Within PBEsol, bcc Mo is found to have a cell volume V of 30.69 Å³ and a number of atoms in the cell of 2.

Within r²SCANh, Ca2ScIn3O8 (space group Cm) is found to have a cell volume of 345.8 Å³ and a number of atoms in the cell of 28.

Within PBEsol, ScCu4Al (space group F-43m) is found to have a volume of the unit cell of 323.0 Å³ and a number of formula units Z of 4.

Within MS1, KBa2SbO (space group P4/mmm) is found to have a unit-cell volume of 156.2 Å³ and a number of atoms in the cell of 5.